| Formula | Symmetry | Theory | E above hull [meV per atom] | Crystal binding energy relative to isolated atoms [eV atom⁻¹] | Volumetric mass density [g/cm3] |
|---|---|---|---|---|---|
| La₂O₅C | C2/c | r²SCAN | 0.0 | 6.76 | 5.34 |